Computed values

Within r2SCAN+rVV10, C13H10BrN3O [P-1] is found to have a mean net atomic charge of C from Bader analysis of 0.32 e, a mean net atomic charge of H from Bader analysis of 0.11 e, a mean net atomic charge of O from Bader analysis of -1.26 e, a mean net atomic charge of N from Bader analysis of -1.31 e and a mean net atomic charge of Br from Bader analysis of -0.06 e.
Pu$_{3}$Cs$_{2}$O$_{6}$ [C2/m] was studied in r2SCAN+U, where its mean net atomic charge of Cs from Bader analysis equals 0.82 e, its mean net atomic charge of Pu from Bader analysis equals 2.14 e and its mean net atomic charge of O from Bader analysis equals -1.34 e.
Within r2SCAN+rVV10, In2Nb3Se4S2 [P-6m2] is found to have a mean net atomic charge of In from Bader analysis of 0.54 e, a mean net atomic charge of Nb from Bader analysis of 1.47 e, a mean net atomic charge of Se from Bader analysis of -0.82 e and a mean net atomic charge of S from Bader analysis of -1.11 e.
IrCuBi$_{2}$O$_{8}$ [Cmmm] was studied in r2SCAN+U, where its mean net atomic charge of Bi from Bader analysis equals 2.45 e, its mean net atomic charge of Cu from Bader analysis equals 1.27 e, its mean net atomic charge of Ir from Bader analysis equals 2.07 e and its mean net atomic charge of O from Bader analysis equals -1.03 e.
Within DFT-r2SCAN, AcMgCsF$_{6}$ [Imma] is found to have a mean net atomic charge of Cs from Bader analysis of 0.93 e, a mean net atomic charge of Mg from Bader analysis of 1.79 e, a mean net atomic charge of Ac from Bader analysis of 2.48 e and a mean net atomic charge of F from Bader analysis of -0.87 e.
Within DFT-r2SCAN, Cr$_{2}$VC [Cmcm] is found to have a mean net atomic charge of V from Bader analysis of 0.95 e, a mean net atomic charge of Cr from Bader analysis of 0.35 e and a mean net atomic charge of C from Bader analysis of -1.64 e.
Ga$_{2}$Y$_{2}$Ge [C2/m] was studied in DFT-r2SCAN, where its mean net atomic charge of Y from Bader analysis equals 1.57 e, its mean net atomic charge of Ga from Bader analysis equals -0.94 e and its mean net atomic charge of Ge from Bader analysis equals -1.27 e.
Within r2SCAN+rVV10, C7H5ClN2O [P21/c] is found to have a mean net atomic charge of C from Bader analysis of 0.40 e, a mean net atomic charge of H from Bader analysis of 0.24 e, a mean net atomic charge of O from Bader analysis of -1.15 e, a mean net atomic charge of N from Bader analysis of -1.30 e and a mean net atomic charge of Cl from Bader analysis of -0.28 e.